Calculated properties

Calculations on YAlN2 (P3m1, trigonal) (-1.5% isotropic strain within the (0001) plane) with PBEsol+SOC yield an effective mass of electrons of 0.26 m_0.
With mBJ, we obtain for Pb2ZrTiO6 (P4/mmm) (remark: doubtful) an effective mass of electrons of 1.00 m_0.